Computed values

B1 Co2 Nb1 (P21/c) by r2SCAN, for the best-conducting or the mean polarisation (remark: above a zero of ε1 at 9.81 eV that is too damped to count) → lowest plasmon energy ħω_p (highest-conductivity or averaged polarization) 21.65 eV
Ca1 Ga1 Ge1 (P63/mmc) by r2SCAN, for the best-conducting or the mean polarisation (remark: above a zero of ε1 at 0.55 eV that is too damped to count) → lowest plasmon energy ħω_p (highest-conductivity or averaged polarization) 13.74 eV
Hf1 N2 Nb1 (P4/mmm) by r2SCAN, for the best-conducting or the mean polarisation (remark: above a zero of ε1 at 3.69 eV that is too damped to count) → lowest plasmon energy ħω_p (highest-conductivity or averaged polarization) 16.41 eV
Co1 Ga2 Y1 (Cmmm) by r2SCAN, for the best-conducting or the mean polarisation (remark: above a zero of ε1 at 0.28 eV that is too damped to count) → lowest plasmon energy ħω_p (highest-conductivity or averaged polarization) 14.43 eV
La2 Ni1 P2 (P63/mmc) by r2SCAN, for the best-conducting or the mean polarisation (remark: above a zero of ε1 at 0.53 eV that is too damped to count) → lowest plasmon energy ħω_p (highest-conductivity or averaged polarization) 15.03 eV
MgZr5N6 (P-3m1) by r2SCAN+rVV10, for the best-conducting or the mean polarisation → lowest plasmon energy ħω_p (highest-conductivity or averaged polarization) 2.59 eV
Co1 Ge2 Sc2 (C2/m) by r2SCAN, for the best-conducting or the mean polarisation (remark: above a zero of ε1 at 0.34 eV that is too damped to count) → lowest plasmon energy ħω_p (highest-conductivity or averaged polarization) 16.81 eV
F4 Mg15 N1 O14 Ti2 (Pm) by r2SCAN, for the best-conducting or the mean polarisation → lowest plasmon energy ħω_p (highest-conductivity or averaged polarization) 1.29 eV
N18 Sc8 Ti9 Zn1 (R-3m) by r2SCAN, for the best-conducting or the mean polarisation → lowest plasmon energy ħω_p (highest-conductivity or averaged polarization) 1.82 eV
Fe1 Ge2 Mn3 (Ibam) by r2SCAN, for the best-conducting or the mean polarisation (remark: above a zero of ε1 at 0.91 eV that is too damped to count) → lowest plasmon energy ħω_p (highest-conductivity or averaged polarization) 17.62 eV
Al1 C1 Hf3 (Cmcm) by r2SCAN, for the best-conducting or the mean polarisation (remark: above a zero of ε1 at 1.68 eV that is too damped to count) → lowest plasmon energy ħω_p (highest-conductivity or averaged polarization) 17.92 eV